Computed values

PmHBr2 [R3m] by HSE (remark: 4f levels left out) -> theoretical least direct gap 4.62 eV